O₆SnSrTi₂ (space group I-42m) | DFT-PBEsol | unit cell volume (Z = 2) 236.1 Å³ | volume per atom 11.80 Å³
CsSbSr (space group P4/nmm) | PET-OMat-S+D3(BJ) (machine-learned potential) | unit cell volume 279.0 Å³ | number of formula units Z 2
barium zirconium selenide (space group Pnma) | r2SCAN+rVV10 | unit cell volume (Z = 4) 562.4 Å³
ordered Hf₀.₅Ti₀.₅TaN (space group Pm) | DFT-HSE06 | unit cell volume 80.17 Å³ | number of atoms in the cell 6 | volume per atom 13.36 Å³
TaTiNbMo5 (space group I4mm) | r2SCAN+SOC | unit cell volume (16 atoms) 257.9 Å³
NiO₆Pb₂Pt (space group R3) | DFT-PBEsol (remark: doubtful) | unit cell volume (hexagonal axes) 359.6 Å³ | number of formula units Z 3 | volume per atom 11.99 Å³
BFe₅Ge₂ (space group I4/mcm) | DFT-r2SCAN | unit cell volume (32 atoms) 363.2 Å³
Ag₂KPo₂Rb (space group P-3m1) | r2SCAN+rVV10 | unit cell volume 204.8 Å³ | number of formula units Z 1 | volume per atom 34.14 Å³
KRb3Sr4Bi4 (space group I4mm) | DFT-r2SCAN | unit cell volume 1143 Å³ | number of formula units Z 2
TlGaS2 (space group I4/mcm) | DFT-HSE06 | unit cell volume 414.2 Å³ | number of atoms in the cell 16
B2NP (space group P-6m2) | PET-OMAD-S+D3(BJ) (machine-learned potential) | unit cell volume 52.55 Å³ | number of atoms in the cell 4
Na2Bi2S3Te (space group Cm) | PET-MAD-S 1.6 (machine-learned potential) | unit cell volume 417.7 Å³ | number of formula units Z 2
cuprous aluminate (space group R3m) | rigid-ion Morse (force field) | unit cell volume (hexagonal axes) 112.2 Å³ | number of formula units Z 3 | volume per atom 9.348 Å³
Ca₂IP (space group P3m1) | SCAN | unit cell volume (Z = 1) 131.2 Å³
NaRhS₂ (space group P-3m1) | DFT-r2SCAN | unit cell volume 71.12 Å³ | number of formula units Z 1 | volume per atom 17.78 Å³
GeIn₂O₇Si (space group Cm) | MACE-MPA-0 (machine-learned potential) | unit cell volume 284.9 Å³ | number of atoms in the cell 22
cubic perovskite CsCaCl3 (space group Pm-3m) | PBE0 | unit cell volume (Z = 1) 160.9 Å³
CuN₂Pb₂ (space group I4/mmm) | DFT-PBEsol | unit cell volume (Z = 2) 165.1 Å³
Nb2VAu2 (space group I4/mmm) | DFT-PBEsol | unit cell volume 163.9 Å³ | number of atoms in the cell 10
Er₃Ni₂O₇ (space group Cmcm) | PBE+U | unit cell volume 555.8 Å³ | number of formula units Z 4
Cu₆Ta₇ (space group R-3m) | PET-OMat-S (machine-learned potential) | unit cell volume (hexagonal axes) 591.3 Å³ | number of formula units Z 3
O₆ScSr₂Zr (space group P2₁/c) | DFT-r2SCAN | unit cell volume 275.9 Å³ | number of atoms in the cell 20
DyInNi (space group P-62m) | DFT-r2SCAN | unit cell volume 178.4 Å³ | number of formula units Z 3
h-magnesium oxide | DFT-PBEsol | unit cell volume 44.23 Å³ | number of formula units Z 2